DFT results

Cu6Au5Zn in Immm
functional: r²SCAN
cell volume V: 342.0 Å³
number of formula units Z: 2

C11H9CdN7O4 in P-1
functional: r²SCAN+rVV10
conventional cell volume: 652.8 Å³
number of atoms in the cell: 64

Mo$_5$CuZn$_3$Al$_{11}$ in C2
functional: r²SCAN
volume of the unit cell: 581.2 Å³
number of formula units Z: 2

Cr2SeTe in Amm2
functional: MACE-MPA-0 (machine-learned potential)
volume of the unit cell: 170.8 Å³
number of formula units Z: 2

rhombohedral KNbO3 in R3m
functional: PET-MAD-S 1.6+D3(BJ) (machine-learned potential)
unit cell volume (hexagonal axes): 193.8 Å³
number of formula units Z: 3
volume per atom: 12.92 Å³

ordered Sr$_2$MgSb$_{1.5}$As$_{0.5}$ in Cm
functional: WC
cell volume V (20 atoms): 645.8 Å³

Cs$_2$BeTiO$_4$ in F$\bar{4}$3m
functional: r²SCAN
volume of the unit cell: 521.9 Å³
number of atoms in the cell: 32
volume per atom: 16.31 Å³

Mg$_3$In$_2$Sn$_3$ in Immm
functional: r²SCAN
unit cell volume: 384.4 Å³
number of atoms in the cell: 16